Simulation summary

Li2Ba2UO6 (space group R-3m) / r2SCAN / energy above hull (E_hull): 35 meV per atom / cohesive energy of the solid: 5.67 eV per atom / density ρ: 6.29 g/cm^3 / energy of formation including the spin-orbit interaction: -2.997 eV per atom
ScRh6SiP3 (space group P-6) / r2SCAN / 3d orbital population per Sc atom (occupied states): 1.8 / normalized first moment of the occupied Sc 3d projected density of states about EF: -2.94 eV / 4d orbital population per Rh atom (occupied states): 8.3 / normalized first moment of the occupied Rh 4d projected density of states about EF: -3.32 eV / 3p orbital population per Si atom (occupied states): 2.7 / normalized first moment of the occupied Si 3p projected density of states about EF: -4.87 eV
corundum-type Mg4Ta2O9 (space group P-3c1), lithium replacing magnesium (Li_Mg), Wyckoff position 4d (1/3, 2/3, 0.31) / r²SCAN with HSE06 band edges / zero-phonon energy for electron capture at a centre of charge 0: 4.51 eV / lattice reorganization energy λ (e⁻ capture, initial q = 0): 1.51 eV / average vibrational quantum for electron capture by a centre of charge 0: 62 meV / lower bound on the Huang–Rhys factor S for electron capture in charge state 0: 24.2 / classical barrier for nonradiative electron capture in the 0 charge state: 1.50 eV / PL band maximum ħω_max for radiative capture of a CBM electron in charge state 0: 3.01 eV
NaPrTiO4 (space group P4/nmm), holes / r²SCAN with spin–orbit coupling / thermoelectric power (TEP) at 900 K with doping of 1e+18 per cubic centimetre: 875 μV/K / thermoelectric power (TEP) at 900 K with doping of 1e+19 per cubic centimetre: 677 μV/K / thermoelectric power (TEP) at 900 K with doping of 1e+20 per cubic centimetre: 478 μV/K / thermoelectric power (TEP) at 900 K with doping of 1e+21 per cubic centimetre: 281 μV/K
Cd3Te2Se (space group Cc), at a temperature of 300 K / r²SCAN+rVV10 / median mean free path of heat-carrying phonons: 170 nm / median group velocity vg of the heat carriers: 1.7 km s⁻¹ / median τ of heat-carrying phonons: 94 ps
ordered Ga0.625Sc0.375N (space group P3m1) / PBEsol / atomic volume: 12.4 Å³ per atom
CePdIn4 (space group Cmcm) / r²SCAN+rVV10 (remark: the magnetic order is undecided) / largest atom-resolved magnetic moment: 1.03 μ_B / saturation magnetic polarisation Js: 0.00 T / magnitude of the spin polarisation P at the Fermi energy: 0.00 %
lizardite Mg3Si2O5(OH)4 (space group P6_3cm) / r²SCAN+rVV10 / rms vibrational amplitude of oxygen in the c direction at 298 K: 0.085 angstrom / u_rms of O perpendicular to c at 298 K: 0.086 angstrom
NaNdSe2 (space group R-3m), (0001) surface, ending in half a plane of Na over Se / r²SCAN+rVV10 / E_surf: 0.55 J/m^2
MgZn3Te4 (space group I-42m), electrons / r²SCAN with spin–orbit coupling / peak relaxation-time-normalized power factor at 300 K: 4.2 ×10¹⁰ W/(m K² s) / peak relaxation-time-normalized power factor at 600 K: 17 ×10¹⁰ W/(m K² s) / peak relaxation-time-normalized power factor at 900 K: 38 ×10¹⁰ W/(m K² s)
In2Si7 (space group P-31m) / PBEsol / calculated bandgap energy: 0.00 eV
BaSr2RuO5 (space group Immm) / r2SCAN / Ba 5d PDOS at EF (states/eV/Ba atom): 0.020 / Sr 4d PDOS at EF (states/eV/Sr atom): 0.017 / Ru 4d PDOS at EF (states/eV/Ru atom): 0.58 / O 2p PDOS at EF (states/eV/O atom): 0.048